Calculated properties

Formula	Space group	System	Method	Remark	Result
Ta7Se12	C2/m	Br on the Se site (site 2 of 4), 1 in 24	optB88-vdW	doubtful: it includes the strain energy of another functional's geometry	ΔE_sub 0.6 eV
CrMgTlF6	Ima2	-	r2SCAN+U	-	ΔE_f -3.1 eV atom⁻¹
TcCa3O6	R-3	-	DFT-r2SCAN	-	valence band edge splitting ΔE_v between spin channels 1.53 eV; spin splitting between the conduction band edges 0.40 eV
ZnIrCa2N	P4/mmm	-	DFT-r2SCAN	-	width of the photon-energy range with hyperbolic dispersion 0.00 eV; average interband ε₂ between 800 and 2500 nm 34